Computed values

Formula; Symmetry; Case; Theory; Remark; Formation enthalpy [eV]
Pd6ScLa; P4/mmm; neutral Sc on the La site (Sc_La), 32-atom cell, μi = μi(pure element); HSE06; doubtful: it includes the strain energy of another functional's geometry; -0.03
Ge11C; C2; neutral Ge vacancy defect (Vac_Ge) (site 3 of 6), 24-atom cell, Ge-rich growth conditions; PBEsol; -; 0.68
Ga3AgSr2Ge4; P-4m2; neutral Ag on the Ga site (Ag_Ga) (5-fold site), 30-atom cell, μi = μi(pure element); LDA; doubtful: it includes the strain energy of another functional's geometry; -0.03
CuBe; Pm-3m; neutral Cu vacancy, Cu-rich; r2SCAN; -; 1.18